First-principles data

Formula	Space group	Case	Theory	Remark	Result	experiment
CdO4V2	I41/a, #88	-	r²SCAN+U	-	bulk modulus K 173 GPa	-
8H-CSi	-	under uniaxial strain of +3% in the [1-100] direction, other dimensions fixed	mTASK	-	computed band gap 2.36 eV	unstrained CSi (8H, P63mc): band gap 2.86 eV (indirect, exciton gap)
YIr contact on 4H-SiC(000-1)	-	-	DFT (r2SCAN)	-	interfacial energy γ 1.24 J/m²	-
BiCs5Mo4O16	C2/c, #15	interstitial hydrogen atom (H_i)	r²SCAN with HSE06 band edges	-	trap level Et − Ev (+/0) 3.07 eV; trap depth Ec − Et (+/0) 1.80 eV	-
aluminum replacing silicon at the interface between NiSi2(001) and Si(001)	-	1.69·10¹⁴ at./cm²	hybrid DFT (HSE06)	an idealized interface; the same calculation in r2SCAN failed its lab check	E(Si site, interior of Si) − E(main interface site) 1.92 eV; dopant energy on the Si lattice site in the third Si atomic layer from the interface, relative to the primary interface site 1.19 eV; relative energy (Si site in the 2nd atomic layer of NiSi2 vs. main interface site) 0.00 eV; dopant energy on the Si sublattice deep inside NiSi2, relative to the primary interface site -0.18 eV	-
MgN4Sr2W	Pmmn, #59	-	DFT (r2SCAN)	-	V/N 16.2 Å3/atom	-
Zn2Hg2SSe3	P3m1	-	DFT (r2SCAN)	doubtful: the gap is so narrow that the bands may be inverted	me* 0.05 m_0	-
CrKO8W2	P-3m1, #164	-	r²SCAN+U	-	K-site Vzz -2.70 ×10²¹ V/m²; quadrupole asymmetry parameter for potassium 0.00; unsigned quadrupole coupling constant (QCC) of K 3.94 MHz; maximum potassium nuclear quadrupole resonance (NQR) frequency 1.97 MHz; Cr-site Vzz -0.28 ×10²¹ V/m²; quadrupole asymmetry parameter for chromium 0.15	-
Ru2Cu3	I4/mmm	-	DFT-LDA	-	computed band gap 0.00 eV	-
AuGa2Hg	Cmcm, #63	-	hybrid DFT (HSE06)	-	V/N 19.8 Å3/atom	-
Ba3InPd	C2/m, #12	-	DFT (r2SCAN)	-	single-crystal elastic constant C11 29.1 GPa; single-crystal elastic constant C12 15.0 GPa; single-crystal elastic constant C13 10.6 GPa; single-crystal elastic constant C22 25.7 GPa; single-crystal elastic constant C23 16.6 GPa; single-crystal elastic constant C33 33.3 GPa	-
Mn15O24Sn	R-3, #148	Mössbauer signal from 119Sn nuclei	DFT (r2SCAN)	-	tin isomer shift referenced to SnO2 or CaSnO3 0.20 mm/s; Sn quadrupole splitting -0.24 mm/s; Sn-site Vzz 2.93 ×10²¹ V/m²; quadrupole asymmetry parameter for tin 0.00	-
SiTi3	Pm-3m, #221	-	DFT (r2SCAN)	-	reflection dip wavelength λ_dip 650 nm; reflectivity at the dip wavelength 49 %	-
ordered Al0.5Ga0.5F3	R-3, #148	-	DFT-LDA	-	computed band gap 6.17 eV	-
Pb3Se2SnTe2	Cmmm, #65	-	DFT (PBEsol)	-	V/N 30.4 Å3/atom	-
double perovskite CrMn2O6Sb	-	for T = 300 K	r²SCAN+U	-	50% quantile of the κL-weighted phonon frequency distribution for a 100 nm grain size 82 cm-1; 90% quantile of the κL-weighted phonon frequency distribution for a 100 nm grain size 317 cm-1	-